| compound | space group | system | functional | remark | result |
|---|---|---|---|---|---|
| CuGa2LiTe4 | I-4 | - | r2SCAN's bands fitted to HSE06's (with spin-orbit coupling) | - | E_g used (HSE06+SOC) 1.59 eV |
| Sr10Al4Si6O | Immm | - | DFT-r2SCAN | - | ε′(633 nm) 10; imaginary relative permittivity (2nk) at 633 nm 13 |
| AgLi2Sn2 | I4_1/amd | - | DFT-r2SCAN | metallic, and in good metals electrons carry most of the heat | electronic heat conductivity λ_e at 300 K by the Wiedemann–Franz–Lorenz law 46 W/mK; Pugh's ductility index (B/G) 2.08; speed of sound (longitudinal) 3.73 km/s; transverse sound velocity 2.02 km/s; average speed of sound 2.25 km/s; Debye temp. 243 K; κ_min 0.57 W/mK |
| CuGaRhO4 | P4122 | at 300 K | DFT-r2SCAN | - | cubic-to-harmonic force ratio in percent at classical thermal displacements 15; four-phonon scattering as a percentage of all scattering of heat-carrying phonons 10; percent of lattice heat conduction due to interband phonon tunneling 12 |